DFT results

| Compound | Symmetry | Method | Result |
|---|---|---|---|
| malayaite (CaSnSiO<sub>5</sub>) | - | DFT (PBE) | unit cell volume 406.1 Å³; number of atoms in the cell 32; volume per atom 12.69 Å³ |
| Tl3SeBr | Cmcm | r2SCAN+rVV10 | unit cell volume (20 atoms) 671.0 Å³ |
| ordered Zr<sub>0.5</sub>Ti<sub>0.5</sub>O<sub>2</sub> | P2/c | DFT (PBEsol) | unit cell volume (12 atoms) 125.4 Å³ |
| Th<sub>2</sub>MoO<sub>4</sub>(PO<sub>4</sub>)<sub>2</sub> | C2/c | r2SCAN+U | unit cell volume (68 atoms) 1370 Å³ |
| tetragonal LaOCl | P4/nmm | DFT (PBE) | unit cell volume (Z = 2) 119.1 Å³ |
| In2SnSTe2 | P3m1 | DFT (PBEsol) | unit cell volume (6 atoms) 163.9 Å³ |
| K<sub>2</sub>HgCd<sub>2</sub>Te<sub>4</sub> | Ibam | DFT (r2SCAN) | unit cell volume (36 atoms) 1300 Å³; volume per atom 36.11 Å³ |
| V<sub>4</sub>ZnCuC<sub>2</sub> | P-6m2 | DFT (r2SCAN) | unit cell volume 92.51 Å³; number of formula units Z 1 |
| LaSiO<sub>2</sub>N | C2/c | DFT (r2SCAN) | unit cell volume (60 atoms) 885.0 Å³; volume per atom 14.75 Å³ |
| Pt<sub>2</sub>B | Pnnm | SCAN+rVV10 | unit cell volume 76.08 Å³; number of formula units Z 2 |
| TaInO<sub>2</sub> | R-3m | MACE-MPA-0 (machine-learned potential) | unit cell volume (hexagonal axes) 172.4 Å³; number of formula units Z 3 |
| NbVMo | P3m1 | MS-PBEl | unit cell volume 46.75 Å³; number of atoms in the cell 3; volume per atom 15.58 Å³ |